Calculated properties

Compound & Space group & Theory & Mean on-site interatomic force constant (IFC) for Rb [N/m] & Mean on-site interatomic force constant (IFC) for Ag [N/m] & Mean on-site interatomic force constant (IFC) for Th [N/m] & Mean on-site interatomic force constant (IFC) for Se [N/m] \\
\hline
RbAgThSe3 (rubidium silver thorium selenide) & #63 & r2SCAN+rVV10 & 27 & 65 & 161 & 94 \\